| Formula | Symmetry | System | Functional | Result |
|---|---|---|---|---|
| X1-Y₂SiO₅ | - | Fe_Y, Wyckoff 4e, x = 0.03, y = 0.13, z = 0.23 | r2SCAN with HSE06 band edges | (+2/+3) CTL below the CBM 6.49 eV; (+1/+2) CTL below the CBM 5.65 eV; (0/+1) CTL above the VBM 1.08 eV; (0/+1) CTL below the CBM 5.44 eV |
| Bi6ZnO7(PO4)2 | C2 | interstitial O | r2SCAN with HSE06 band edges | (+2/+3) CTL below the CBM 3.34 eV; (+1/+2) CTL above the VBM 0.87 eV; (+1/+2) CTL below the CBM 3.19 eV; (0/+1) CTL above the VBM 1.02 eV; (0/+1) CTL below the CBM 3.04 eV |